Calculated properties

tetragonal Zn2CdMg2Te5 in I-4m2, #119, absolute temperature 300 K by r²SCAN+rVV10 → cubic forces at classical thermal displacements percent of harmonic 23, four phonon percent of heat carrying phonons scattering 23, tunnelling percent of conductivity 2
tetragonal Pd6ScSb in P4/mmm, #123 by PET-OMAD-S (machine-learned potential) → shear modulus (Hill average) 66.47 GPa, Young's modulus (Hill average) 175.2 GPa, elastic constant C11 273.0 GPa, elastic constant C12 90.41 GPa, elastic constant C13 120.8 GPa, elastic constant C33 233.4 GPa
Zr2Ag3 in P4/nmm by r2SCAN → volume 19.3 Å³/atom
orthorhombic SnSr2Se5 in P21212, #18 by HSE06 → calculated band gap 1.75 eV